rhombohedral Sn3In2Cu3 (R-3m) | HISS (remark: doubtful: it relaxed to a cell whose proportions differ from the given one's by over 8%) | cell volume V (hexagonal axes): 495.7 Å³ | number of formula units Z: 3
tetragonal AlIn4CuSe8 (P-42m) | r²SCAN | volume of the conventional unit cell: 385.1 Å³ | number of formula units Z: 1
Sr2ScO4 (I4/mmm) | r²SCAN | cell volume: 210.3 Å³ | number of atoms in the cell: 14
triclinic Ni2CoB (P1) | r²SCAN | unit cell volume: 146.5 Å³ | number of atoms in the cell: 16 | volume per atom: 9.157 Å³
monoclinic CdMgSeS (Pc) | PET-OMat-S+D3(BJ) (machine-learned potential) | cell volume V (8 atoms): 195.0 Å³
tetragonal hafnium(IV) oxide | PET-MAD-S 1.6 (machine-learned potential) | conventional cell volume: 66.67 Å³ | number of formula units Z: 2
trigonal Ru3Mo2 (P3m1) | GGA-PBEsol | volume of the unit cell: 141.5 Å³ | number of formula units Z: 2 | volume per atom: 14.15 Å³
orthorhombic Zr2SrBaO6 (Imm2) | MACE-MPA-0+D3(BJ) (machine-learned potential) | volume of the conventional unit cell: 293.2 Å³ | number of formula units Z: 2
cubic PbNa (Pm-3m) | GGA-PBEsol | conventional cell volume: 54.14 Å³ | number of formula units Z: 1
GaBNP (P-6m2) | PET-OMAD-S+D3(BJ) (machine-learned potential) | cell volume V (4 atoms): 56.48 Å³
tetragonal AlAgI4 (P-42c) | r²SCAN+rVV10 | volume of the unit cell: 469.0 Å³ | number of atoms in the cell: 12
tetragonal TlKTe2 (I4/mcm) | PBEsol+D3(BJ) | cell volume V: 489.6 Å³ | number of formula units Z: 4
orthorhombic Hf5C4N (Immm) | r²SCAN | conventional cell volume: 246.4 Å³ | number of atoms in the cell: 20 | volume per atom: 12.32 Å³
trigonal Pb2PtNi (P-3m1) | r²SCAN | unit cell volume (Z = 1): 81.91 Å³
monoclinic TiSiTa2C4 (P2/m) | HSE | conventional cell volume: 81.01 Å³ | number of formula units Z: 1
monoclinic Ti7Be4PbSr6BaO26 (Cm) | r²SCAN | volume of the conventional unit cell: 1045 Å³ | number of atoms in the cell: 90